Calculated properties

When Ti3Co5B2 (P4/mbm) is calculated with PBEsol+DMFT at 600 K with a fixed double counting, paramagnetic, the DMFT spectral gap in the paramagnetic state is 0.0 eV, the m*/m_band (DMFT) is 1.4, the DMFT-calculated electronic heat capacity coefficient per f.u. is 27.3 mJ/(mol K²), the largest instantaneous local magnetic moment along one axis from DMFT is 1.60 μ_B and the maximum persistent local magnetic moment along one axis in the paramagnetic state (DMFT) is 0.2 μ_B. When Li3MoBr6 (P-62m) (double counting: following, kelvin: 600) is calculated with PBEsol+DMFT at 600 K, paramagnetic, the DMFT spectral gap in the paramagnetic state is 1.3 eV, the maximum persistent local magnetic moment along one axis in the paramagnetic state (DMFT) is 2.1 μ_B and the largest instantaneous local magnetic moment along one axis from DMFT is 2.46 μ_B. When LiCo2H2 (P-3m1) (double counting: fixed, kelvin: 600) is calculated with PBEsol+DMFT at 600 K with a fixed double counting, paramagnetic, the DMFT spectral gap in the paramagnetic state is 0.0 eV, the m*/m_band (DMFT) is 1.8, the DMFT-calculated electronic heat capacity coefficient per f.u. is 35.3 mJ/(mol K²), the maximum persistent local magnetic moment along one axis in the paramagnetic state (DMFT) is 0.4 μ_B and the largest instantaneous local magnetic moment along one axis from DMFT is 1.47 μ_B. We ran PBEsol+DMFT at 600 K, paramagnetic on Rb2NiF5 (P4/mmm) (double counting: following, kelvin: 600) and found that its DMFT spectral gap in the paramagnetic state is 4.7 eV, its maximum persistent local magnetic moment along one axis in the paramagnetic state (DMFT) is 2.8 μ_B and its largest instantaneous local magnetic moment along one axis from DMFT is 2.84 μ_B. When Ti2Co4CdSn (R-3m) (double counting: fixed, kelvin: 600) is calculated with PBEsol+DMFT at 600 K with a fixed double counting, paramagnetic, the DMFT spectral gap in the paramagnetic state is 0.0 eV, the m*/m_band (DMFT) is 1.9, the DMFT-calculated electronic heat capacity coefficient per f.u. is 58.3 mJ/(mol K²), the maximum persistent local magnetic moment along one axis in the paramagnetic state (DMFT) is 0.5 μ_B and the largest instantaneous local magnetic moment along one axis from DMFT is 1.62 μ_B. We ran PBEsol+DMFT at 600 K with U = 5.5 eV, paramagnetic on CaFeO2 (P-421m) (u: 5.5, double counting: following, kelvin: 600) and found that its DMFT spectral gap in the paramagnetic state is 1.5 eV, its maximum persistent local magnetic moment along one axis in the paramagnetic state (DMFT) is 3.8 μ_B and its largest instantaneous local magnetic moment along one axis from DMFT is 3.82 μ_B. When Cu2MgO4 (Fd-3m) (double counting: following, kelvin: 600) is calculated with PBEsol+DMFT at 600 K, paramagnetic, the DMFT spectral gap in the paramagnetic state is 2.4 eV, the maximum persistent local magnetic moment along one axis in the paramagnetic state (DMFT) is 1.6 μ_B and the largest instantaneous local magnetic moment along one axis from DMFT is 1.70 μ_B. We ran PBEsol+DMFT at 600 K with a fixed double counting, paramagnetic on 1T-vanadium(IV) telluride (P-3m1) (double counting: fixed, kelvin: 600) and found that its DMFT spectral gap in the paramagnetic state is 0.0 eV, its m*/m_band (DMFT) is 1.8, its DMFT-calculated electronic heat capacity coefficient per f.u. is 13.1 mJ/(mol K²), its maximum persistent local magnetic moment along one axis in the paramagnetic state (DMFT) is 0.8 μ_B and its largest instantaneous local magnetic moment along one axis from DMFT is 2.08 μ_B.